Simulation summary

monoclinic Cu2O7Sr4 in C2/m, no. 12 by r2SCAN+U => volume 13.8 Å³ per atom